DFT results

HSE06@PBE predicts that rock salt RbCl (under 2 GPa) has a theoretical min. direct gap of 6.660 eV. Measurements on RbCl (NaCl type, Fm-3m) at ambient pressure find a band gap of 8.2 eV. GW (G₀W₀@PBE) predicts that trigonal LaYO<sub>3</sub> (space group No. 156) has a theoretical min. direct gap of 5.943 eV.